Calculated properties

DFT (PBE) run on metallic silver in Fm-3m, cubic finished: unit cell volume (4 atoms) = 71.28 Å³
DFT-LDA run on A15 Nb3Si finished: unit cell volume (8 atoms) = 127.3 Å³
r2SCAN meta-GGA run on TiAu6Sn in C2/m finished: unit cell volume (Z = 2) = 288.2 Å³, volume per atom = 18.01 Å³
DFT (PBEsol) run on Ga1 N4 Sc2 Y1 in C2/m, monoclinic finished: unit cell volume = 186.3 Å³, number of atoms in the cell = 16
r2SCAN+U+rVV10 run on Cl2 Co4 O12 Sr1 Te4 in C2/c, monoclinic finished: unit cell volume = 1462 Å³, number of formula units Z = 4, volume per atom = 15.89 Å³
PET-OMat-S (machine-learned potential) run on rock-salt lithium chloride finished: unit cell volume (8 atoms) = 136.0 Å³
DFT (PBEsol) run on Ir2 Ta1 in Cmmm, orthorhombic finished: unit cell volume = 180.6 Å³, number of formula units Z = 4
HSE06 hybrid DFT run on Ba3Sc2ZrS5O4 in P1 finished: unit cell volume = 310.3 Å³, number of atoms in the cell = 15, volume per atom = 20.69 Å³
rVV10 run on S3 Se1 Sn1 V1 in Pm, monoclinic finished: unit cell volume (Z = 1) = 132.1 Å³, volume per atom = 22.02 Å³
PET-MAD-S 1.6 (machine-learned potential) run on N2 Sc1 V1 in R-3m, rhombohedral finished: unit cell volume (hexagonal axes, Z = 3) = 116.8 Å³, volume per atom = 9.732 Å³
r2SCAN+U run on Be1 F4 V1 in Cmcm, orthorhombic finished: unit cell volume (Z = 4) = 274.3 Å³
r2SCAN meta-GGA run on K2Pt in I4/mcm finished: unit cell volume = 380.9 Å³, number of atoms in the cell = 12, volume per atom = 31.74 Å³
r2SCAN meta-GGA run on Ti2Pt3 in Fmmm finished: unit cell volume = 314.2 Å³, number of atoms in the cell = 20
rev-vdW-DF2 run on Mo1 Se8 Sn1 Ta2 in P2/m, monoclinic finished: unit cell volume = 273.6 Å³, number of atoms in the cell = 12
r2SCAN meta-GGA run on Sc3GaAlN5 in Imm2 finished: unit cell volume (20 atoms) = 209.3 Å³
r2SCAN meta-GGA run on Al3 Au1 Zr2 in P6_3/mmc, hexagonal finished: unit cell volume (Z = 2) = 211.3 Å³
HSE06 hybrid DFT run on NdAl3(BO3)4 in R32 finished: unit cell volume (hexagonal axes) = 550.8 Å³, number of formula units Z = 3
r2SCAN+rVV10 run on O16 Pb1 Si4 Th3 in Cm, monoclinic finished: unit cell volume = 625.0 Å³, number of formula units Z = 2
rVV10 run on C12H8AgN5Se3 in C2, monoclinic finished: unit cell volume = 755.9 Å³, number of formula units Z = 2
DFT (PBEsol) run on Al2 La1 O6 Y1 in R32, rhombohedral finished: unit cell volume (hexagonal axes) = 313.8 Å³, number of formula units Z = 3, volume per atom = 10.46 Å³
SOGGA run on rock-salt scandium monoarsenide finished: unit cell volume (Z = 4) = 157.5 Å³
PET-OMAD-S (machine-learned potential) run on nickeline (nickel monoarsenide) finished: unit cell volume (Z = 2) = 55.89 Å³
DFT (PBE) run on Y3Co2Ni7 in R-3m finished: unit cell volume (hexagonal axes, Z = 3) = 519.1 Å³
DFT-LDA run on C1 Ge1 Si6 in Amm2, orthorhombic finished: unit cell volume = 276.4 Å³, number of formula units Z = 2
PET-OMat-S (machine-learned potential) run on ordered Sc0.375In0.375Ga0.25N in P2/m, monoclinic finished: unit cell volume = 187.5 Å³, number of atoms in the cell = 16
r2SCAN+rVV10 run on Cs1 Na1 Se2 in P6_3/mmc, hexagonal finished: unit cell volume = 281.0 Å³, number of formula units Z = 2
CHGNet 0.3.0 (machine-learned potential) run on Hf1 O8 Ta1 Ti2 in C2/m, monoclinic finished: unit cell volume = 278.8 Å³, number of formula units Z = 2, volume per atom = 11.62 Å³
DFT (PBE) run on Mg2 Nb1 Ni3 Sb3 in I-4m2, tetragonal finished: unit cell volume (Z = 2) = 334.4 Å³
r2SCAN+rVV10 run on Ga2 Ge2 Te5 in P-3m1, trigonal finished: unit cell volume (Z = 1) = 241.5 Å³, volume per atom = 26.83 Å³
EAM (force field) run on ordered Mo0.25W0.75 in P4/mmm, tetragonal finished: unit cell volume = 63.51 Å³, number of atoms in the cell = 4
SevenNet-0 (machine-learned potential) run on C1 Ta1 Zr1 in R3m, rhombohedral finished: unit cell volume (hexagonal axes, Z = 3) = 138.8 Å³
SevenNet-l3i5 (machine-learned potential) run on SrTl in Pm-3m finished: unit cell volume = 69.62 Å³, number of atoms in the cell = 2